{"compound": "HgSnTeO6", "space_group": "P-31c", "method": "r²SCAN", "field gradient Vzz (Sn) [×10²¹ V/m²]": 8.20, "field gradient's asymmetry (Sn)": 0.00, "field gradient Vzz (Te) [×10²¹ V/m²]": 4.39, "field gradient's asymmetry (Te)": 0.00, "field gradient Vzz (O) [×10²¹ V/m²]": -11.0, "field gradient's asymmetry (O)": 0.82}
{"compound": "Hf7ZrO16", "space_group": "I-4m2", "method": "r²SCAN", "field gradient Vzz (Zr) [×10²¹ V/m²]": 5.90, "field gradient's asymmetry (Zr)": 0.00, "quadrupole coupling size (Zr) [MHz]": 25.1, "highest NQR line (Zr) [MHz]": 7.53}
{"compound": "triclinic C16H19ClFN", "space_group": "P-1", "method": "r2SCAN+rVV10", "field gradient Vzz (N) [×10²¹ V/m²]": -3.23, "field gradient's asymmetry (N)": 0.10, "quadrupole coupling size (N) [MHz]": 1.60, "highest NQR line (N) [MHz]": 1.24, "field gradient Vzz (Cl) [×10²¹ V/m²]": 2.94, "field gradient's asymmetry (Cl)": 0.21}
{"compound": "Rb2MnSe2S", "space_group": "P-1", "method": "r2SCAN+rVV10", "field gradient Vzz (Mn) [×10²¹ V/m²]": -2.01, "field gradient's asymmetry (Mn)": 0.28, "quadrupole coupling size (Mn) [MHz]": 16.0, "highest NQR line (Mn) [MHz]": 4.74, "field gradient Vzz (S) [×10²¹ V/m²]": -5.24, "field gradient's asymmetry (S)": 0.38}
{"compound": "Ca2MnPd4As3", "space_group": "P-4m2", "method": "r²SCAN", "field gradient Vzz (Ca) [×10²¹ V/m²]": -0.94, "field gradient's asymmetry (Ca)": 0.92, "quadrupole coupling size (Ca) [MHz]": 0.928, "highest NQR line (Ca) [MHz]": 0.181, "field gradient Vzz (Mn) [×10²¹ V/m²]": 1.07, "field gradient's asymmetry (Mn)": 0.00}
{"compound": "C4H10Cl2N10Zn", "space_group": "C2/c", "method": "r2SCAN+rVV10", "field gradient Vzz (Zn) [×10²¹ V/m²]": -4.31, "field gradient's asymmetry (Zn)": 0.65, "quadrupole coupling size (Zn) [MHz]": 12.7, "highest NQR line (Zn) [MHz]": 3.56, "field gradient Vzz (Cl) [×10²¹ V/m²]": 9.57, "field gradient's asymmetry (Cl)": 0.05}
{"compound": "tetragonal BaSr2In2", "space_group": "P4/mbm", "method": "r²SCAN", "field gradient Vzz (Ba) [×10²¹ V/m²]": 7.10, "field gradient's asymmetry (Ba)": 0.00, "quadrupole coupling size (Ba) [MHz]": 40.5, "highest NQR line (Ba) [MHz]": 20.3, "field gradient Vzz (Sr) [×10²¹ V/m²]": 2.34, "field gradient's asymmetry (Sr)": 0.55}
{"compound": "NiRh4Ir", "space_group": "Cmc21", "method": "r²SCAN", "field gradient Vzz (Ni) [×10²¹ V/m²]": 0.53, "quadrupole coupling size (Ni) [MHz]": 2.08, "highest NQR line (Ni) [MHz]": 1.13}
{"compound": "Sc5Sb4S", "space_group": "I4/mmm", "method": "r²SCAN", "field gradient Vzz (S) [×10²¹ V/m²]": -3.06, "field gradient's asymmetry (S)": 0.00, "quadrupole coupling size (S) [MHz]": 5.14, "highest NQR line (S) [MHz]": 2.57}
{"compound": "cubic BaBe13", "space_group": "Fm-3c", "method": "r²SCAN", "field gradient Vzz (Ba) [×10²¹ V/m²]": 0.00}
{"compound": "cubic Tl2ZnCoF6", "space_group": "Fm-3m", "method": "r2SCAN+U", "field gradient Vzz (Tl) [×10²¹ V/m²]": 0.023, "field gradient's asymmetry (Tl)": 0.31, "field gradient Vzz (Zn) [×10²¹ V/m²]": -0.134, "field gradient's asymmetry (Zn)": 0.07, "quadrupole coupling size (Zn) [MHz]": 0.394, "highest NQR line (Zn) [MHz]": 0.118}
{"compound": "monoclinic Ag2AuAl", "space_group": "C2/m", "method": "r²SCAN", "field gradient Vzz (Ag) [×10²¹ V/m²]": 2.70, "field gradient's asymmetry (Ag)": 0.72, "field gradient Vzz (Al) [×10²¹ V/m²]": -0.57, "field gradient's asymmetry (Al)": 0.10, "quadrupole coupling size (Al) [MHz]": 2.02, "highest NQR line (Al) [MHz]": 0.604}